Computed values

intermetallic TiPd (space group P4/nmm, No. 129) was studied in OFR2, where its unit-cell volume equals 61.83 Å³ and its number of atoms in the cell equals 4.